First-principles data

As2Se3 (space group C2/m), at 3 GPa by GLLB-SC → mean electron mass 0.23 electron masses [measured: As2Se3 (phase not stated) at ambient pressure: electron mass = 0.36 m_e]
FrCuAlF$_6$ (space group Imma, no. 74) by r²SCAN shifted to the HSE06 gap → refractive index at 589 nm (along a) 1.51, refractive index at 589 nm (along b) 1.46, refractive index at 589 nm (along c) 1.47